Calculated properties

- Li8TaNb7O24 (R3): DFT-r2SCAN splitting of the top two valence bands 0.00 eV
- NbBr2Cl2 (Immm): r2SCAN+rVV10 splitting of the top two valence bands 0.76 eV
- Li5PS4Cl2 (Amm2): DFT-r2SCAN splitting of the top two valence bands 0.27 eV
- LaSF (P-6m2): DFT-r2SCAN splitting of the top two valence bands 0.00 eV
- TlSrVO4 (P212121): DFT-r2SCAN splitting of the top two valence bands 0.03 eV
- LaGaO3 (P4/mbm): DFT-r2SCAN splitting of the top two valence bands 0.13 eV
- Pb3Bi2Te6 (R-3m): r2SCAN+rVV10 splitting of the top two valence bands 0.08 eV
- NaGa(SO4)2 (C2/m): DFT-r2SCAN splitting of the top two valence bands 0.26 eV